Simulation summary

AlCo₂ZrSc (Imm2), (001) surface plane, terminated by half a layer of Sc over Co₂Al by r²SCAN -> work function 3.29 eV
Sn₃Ru₂ (P4̄c2), (100) surface plane, terminated by half a layer of Sn over Sn and 2 Ru by r²SCAN -> work function 4.48 eV
TbCo3B2 (P6/mmm), (11-20) surface, ending in TbCoB2 over 2 Co by r²SCAN -> work function 3.16 eV
TiNbIr2 (P4/mmm), (001) surface, ending in half a plane of Ti over Ir by r²SCAN -> work function 2.80 eV